First-principles data

According to GFN1-xTB (tight binding), Pb1 Si5 Sn2 [Pm] has a unit cell volume of 211.9 Å³ and a number of atoms in the cell of 8.
According to GGA-PBE, ordered Sc0.5Al0.5N [P-4m2] has a unit-cell volume (4 atoms) of 50.36 Å³.
According to RPBE+D3, sodium tetrasulfide [P-3m1] has a cell volume (3 atoms) of 60.95 Å³.
According to r²SCAN, Ir1 Re1 Ti2 [Cmcm] has a unit-cell volume (Z = 4) of 236.8 Å³.
At the r²SCAN level, CuSiSbS [R3m] shows a unit cell volume (hexagonal axes) of 262.5 Å³ and a number of formula units Z of 3.
According to GGA-PBEsol, Ag2 As1 Ca1 P1 Sr1 [P-3m1] has a unit cell volume of 265.3 Å³, a number of formula units Z of 2 and a volume per atom of 22.11 Å³.
According to vdW-DF3-opt2, Cd2 F6 Sr1 [P-31m] has a cell volume V of 150.4 Å³ and a number of formula units Z of 1.
At the GGA-PBE level, ordered AlP0.5As0.5 [R3m] shows a cell volume (hexagonal axes, 12 atoms) of 265.7 Å³.
According to PET-OMat-S (machine-learned potential), Nb1 Sb1 Zr1 [I4/mmm] has a unit cell volume (12 atoms) of 256.4 Å³.
At the r²SCAN level, Cs2NaTiOF5 [I4mm] shows a conventional cell volume (Z = 2) of 335.4 Å³.
According to GGA-PBEsol, Ag1 Cu3 Ru2 [Amm2] has a volume of the conventional unit cell of 157.9 Å³ and a number of atoms in the cell of 12.
According to PET-OMat-S (machine-learned potential), Li1 Mn1 Na1 S2 [Cm] has a conventional cell volume (10 atoms) of 194.1 Å³.
According to optB86b-vdW, Ag1 Sb2 Ti6 [P-62m] has a volume of the unit cell of 163.9 Å³, a number of atoms in the cell of 9 and a volume per atom of 18.21 Å³.
At the r2SCAN+U level, MnF2 [Fd-3m] shows a unit cell volume (24 atoms) of 779.5 Å³.
According to PET-OMat-S (machine-learned potential), Fe2 Mn2 Ni3 Pt9 [I4/mmm] has a unit cell volume of 452.6 Å³ and a number of formula units Z of 2.
According to GGA-PBEsol, Hf2SO [P-6m2] has a unit-cell volume of 56.40 Å³ and a number of atoms in the cell of 4.
According to MACE-MPA-0 (machine-learned potential), CoFe3 [P4/mmm] has a unit cell volume (Z = 1) of 47.09 Å³.
At the r²SCAN level, Na1 Pb3 [Pm-3m] shows a unit cell volume (Z = 1) of 117.2 Å³.
At the DFT-LDA level, zinc germanium nitride [P3m1] shows a conventional cell volume (4 atoms) of 44.67 Å³.
At the r²SCAN level, N29 Ti25 W5 [P4/m] shows a volume of the conventional unit cell (Z = 1) of 571.1 Å³ and a volume per atom of 9.680 Å³.
According to HSE, Cd4SnSiO8 [P3m1] has a unit cell volume of 200.1 Å³ and a number of formula units Z of 1.
At the r²SCAN level, Si1 Ti1 Zr1 [I4/mmm] shows a unit cell volume (Z = 4) of 210.7 Å³.
At the r²SCAN level, Co2 In1 Ni1 Sn2 [Cmmm] shows a unit cell volume of 205.7 Å³ and a number of atoms in the cell of 12.
At the r2SCAN+rVV10 level, As3 Au1 Ge2 [Cc] shows a cell volume V (24 atoms) of 562.6 Å³ and a volume per atom of 23.44 Å³.
According to PET-MAD-S 1.6 (machine-learned potential), Ge2 Ir1 Pt1 [P2_1/m] has a unit cell volume (8 atoms) of 129.3 Å³ and a volume per atom of 16.16 Å³.
At the PW91 level, C2 Hf1 Zr1 [R-3m] shows a conventional cell volume (hexagonal axes) of 154.3 Å³ and a number of formula units Z of 3.
At the GGA-PBEsol level, Ti3V2Co3 [Immm] shows a unit-cell volume of 203.9 Å³ and a number of atoms in the cell of 16.
According to r²SCAN, Ag2 Ba1 Sb2 Sr1 [P-3m1] has a volume of the conventional unit cell of 180.9 Å³ and a number of formula units Z of 1.
At the Stillinger-Weber (force field) level, Cd3 Hg1 Se5 Te1 Zn2 [Cm] shows a volume of the conventional unit cell (24 atoms) of 648.9 Å³.
At the r2SCAN+rVV10 level, Ba3HfTi2O9 [P4mm] shows a unit-cell volume of 199.1 Å³, a number of atoms in the cell of 15 and a volume per atom of 13.27 Å³.
According to rVV10, S1 Se1 Zr1 [P3m1] has a volume of the conventional unit cell of 220.7 Å³, a number of formula units Z of 3 and a volume per atom of 24.53 Å³.
According to HSE, Co1 Cs2 F1 S2 [P-3m1] has a conventional cell volume of 132.6 Å³ and a number of atoms in the cell of 6.